CaPd$_{2}$Al [Pmmn, orthorhombic] | MACE-MPA-0 (machine-learned potential) | Debye temperature from elastic constants 225.8 K
Sr$_{3}$Zn$_{8}$ [Immm, orthorhombic] | r2SCAN | shear elastic modulus 19.4 GPa | Young's modulus E 50.9 GPa | Poisson's ratio ν 0.31 | crystal density 5.20 g/cm3 | bulk modulus −V(∂P/∂V) 44.8 GPa | universal anisotropic index 0.29
YScNi$_{2}$Al$_{4}$ [Amm2, orthorhombic] | r2SCAN | hyperbolic bandwidth 0.00 eV | average imaginary part of the interband relative permittivity (800–2500 nm) 28
TaVW$_{2}$S$_{8}$ [Pmm2, orthorhombic] | r2SCAN+rVV10 | formation energy -1.0 eV atom⁻¹